Simulation summary

## Rb2CsIrO6 (Fm-3m)
r2SCAN results
CBM effective mass: 1.30 m_e

## TlCu2PdCl8 (P-1)
r2SCAN+rVV10 results
CBM effective mass: 12.00 m_e